Computed values

With r2SCAN meta-GGA, we obtain for monoclinic CaZnF$_5$ (calcium zinc fluoride) (C2/c) a volume of the unit cell (28 atoms) of 398.2 Å³.
With r2SCAN meta-GGA, we obtain for cubic trinickel aluminide (Fm$\bar{3}$m) a volume of the unit cell of 176.0 Å³, a number of atoms in the cell of 16 and a volume per atom of 11.00 Å³.